Simulation summary

At the SCAN+rVV10 level, ScCuOTe (#129) shows a cell volume per atom of 16 Å³ per atom.
At the the study of doping limits (r²SCAN, against HSE06's band edges) level, AgMg2InSe4 (#8) shows an n-type Fermi-level limit below EC of -0.14 eV and a p-type Fermi-level pinning energy above the valence-band maximum of 0.33 eV.